First-principles data

formula, space group, system, functional, result
LaO6PZr, P312, -, r2SCAN+D3(BJ)-ATM, lowest q = 0 optical phonon frequency ν_opt (minus sign if imaginary) 64.09 cm⁻¹; mean electronic dielectric constant ε_∞ 3.889; orientationally averaged refractive index in the long-wavelength limit 1.972; double refraction (n_e − n_o) -0.110
Ca2Au2PSb, P3m1, at 2 GPa, HSE06, lowest q = 0 optical phonon frequency ν_opt (minus sign if imaginary) 52.79 cm⁻¹
Cu2CdSnS2Se2, C2, -0.75% biaxial strain in the (001) plane, PBEsol, lowest q = 0 optical phonon frequency ν_opt (minus sign if imaginary) 50.49 cm⁻¹
GaO6Y3, Cmc2_1, 8 GPa, PBEsol, lowest q = 0 optical phonon frequency ν_opt (minus sign if imaginary) 93.58 cm⁻¹
Hg2PbSSeTe, P2_1, using the CdHg2TeSSe cell parameters, PET-MAD-S 1.6 (machine-learned potential), lowest q = 0 optical phonon frequency ν_opt (minus sign if imaginary) 20.94 cm⁻¹
Co2Si2TaTi, Amm2, -, PBEsol, lowest q = 0 optical phonon frequency ν_opt (minus sign if imaginary) 100.5 cm⁻¹
reidite (zirconium silicate), -, (001) plane strained biaxially by +1.6%, r2SCAN, lowest q = 0 optical phonon frequency ν_opt (minus sign if imaginary) 197.1 cm⁻¹
PtNi5, Cmmm, on the lattice of CoNi5, PET-OMat-S (machine-learned potential), lowest q = 0 optical phonon frequency ν_opt (minus sign if imaginary) 158.5 cm⁻¹
lithium indium telluride, P-3m1, -, LDA, lowest q = 0 optical phonon frequency ν_opt (minus sign if imaginary) 89.40 cm⁻¹
L21 Co2MnSb, -, 3 GPa, HSE06, lowest q = 0 optical phonon frequency ν_opt (minus sign if imaginary) 201.4 cm⁻¹
antiperovskite tetramanganese nitride, Pm-3m, "+1.5% [001] uniaxial strain, lateral dimensions fixed", HSE06, lowest q = 0 optical phonon frequency ν_opt (minus sign if imaginary) 186.0 cm⁻¹
AgInZr2, Pmmm, -, PBEsol, lowest q = 0 optical phonon frequency ν_opt (minus sign if imaginary) 96.01 cm⁻¹; electron-phonon coupling parameter 0.467; 300 K electron mean free path 4.923 nm
GaOSc3, Pm-3m, -, MACE-MPA-0 (machine-learned potential), lowest q = 0 optical phonon frequency ν_opt (minus sign if imaginary) 141.7 cm⁻¹
ilmenite-type magnesium metagermanate, R-3, "+3% (10-10) biaxial strain, out-of-plane dimension fixed", MACE-MPA-0+D3(BJ) (machine-learned potential), lowest q = 0 optical phonon frequency ν_opt (minus sign if imaginary) 172.6 cm⁻¹
HfN2Y, R-3m, -, PBEsol, lowest q = 0 optical phonon frequency ν_opt (minus sign if imaginary) 141.5 cm⁻¹; basal-plane resistivity due to electron-phonon scattering at 300 K 11.15 μΩ-cm; phonon-limited resistivity along the c axis at 300 K 10.02 μΩ-cm; electron-phonon coupling parameter 0.400; 300 K electron mean free path 11.15 nm
AlPd2Ta, P4/mmm, "+2% (001) biaxial strain, out-of-plane dimension fixed", PBEsol, lowest q = 0 optical phonon frequency ν_opt (minus sign if imaginary) 108.0 cm⁻¹